When the YPt<sub>5</sub>Al<sub>2</sub>(100) surface in I4/mmm (4.1 Å film) is calculated with r²SCAN, the work function φ is 4.37 eV.
We ran PET-OMat-S (machine-learned potential) on BaSrPd<sub>2</sub>Rh<sub>4</sub>In<sub>8</sub> in P2/m and found that its minimum optical phonon frequency ω<sub>min</sub> at the Γ point (imaginary modes negative) is 53.07 1/cm.
When Co7Ru in Fm-3m is calculated with r²SCAN, the calculated band gap E<sub>g</sub> is 0.00 eV.
We ran r2SCAN+U on Ba2CuMnAl2F14 in C2/c and found that its ΔE<sub>hull</sub> is 0.0 meV/atom and its density is 4.67 g/cm3.
We ran r2SCAN + SOC on V<sub>2</sub>MoRh in Cmcm and found that its V orbital magnetic moment (spin quantization axis along b) is -0.004 μ_B, its Rh orbital magnetic moment (spin quantization axis along b) is -0.006 μ_B, its V orbital magnetic moment (spin quantization axis along a) is -0.002 μ_B and its Rh orbital magnetic moment (spin quantization axis along a) is 0.000 μ_B.
When Mn3V2O8 in Cmce (at 300 K) is calculated with r2SCAN+U, the median MFP of heat-carrying phonons is 38 nm, the median group speed of heat-conducting phonon modes is 3.1 km/s and the median τ<sub>ph</sub> (heat carriers) is 11 ps.
We ran r2SCAN+rVV10 on Ba<sub>5</sub>P<sub>3</sub> in P6<sub>3</sub>/mcm and found that its EFG V<sub>zz</sub> (P) is 2.86 ×10²¹ V/m² and its phosphorus electric field gradient (EFG) asymmetry parameter is 0.27.
We ran r2SCAN+rVV10 on SnSb<sub>4</sub>Se<sub>7</sub> in P-3m1 and found that its calculated minimum direct band gap with spin-orbit coupling is 0.09 eV.
When Bi<sub>Se</sub> in orthorhombic Bi<sub>2</sub>Se<sub>3</sub> in Pnma (site 4c at 0.22 0.25 0.3) is calculated with r2SCAN+rVV10 with HSE06 band edges (remark: further charges may be stable), the zero-phonon line for hole capture in charge state -1 is 0.83 eV, the lattice relaxation energy for hole capture by the -1 charge state is 0.26 eV, the mean phonon energy of the q → q + 1 hole-capture transition with q = -1 is 12 meV, the lower bound on the Huang–Rhys factor S for hole capture in charge state -1 is 21.2, the classical barrier ΔE<sub>b</sub> for non-radiative hole capture in the -1 charge state is 0.32 eV and the PL peak position for radiative hole capture by the -1 charge state is 0.57 eV.
We ran r²SCAN on RhIn<sub>3</sub> in Cmcm and found that its bare Drude plasma energy is 4.53 eV, its minimum unscreened plasma energy over polarizations is 3.91 eV, its lowest plasmon energy is 12.64 eV, its solar absorptivity of the opaque material is 40 %, its visible transmittance T<sub>vis</sub> at a film thickness of 10 nm is 18 % and its hyperbolic spectral bandwidth Δ(ħω) is 0.00 eV.
When Ir3Si5 in P21/c is calculated with r²SCAN, the magnetic moment is 0.00 μ_B/atom.
When LaY<sub>5</sub>Mg<sub>4</sub> in P4/mmm is calculated with r²SCAN, the modulus of elasticity in shear is 21.0 GPa, the elastic modulus (E) is 53.1 GPa, the Poisson's ratio is 0.27, the density is 3.85 g/cm3 and the bulk modulus −V(∂P/∂V) is 38.0 GPa.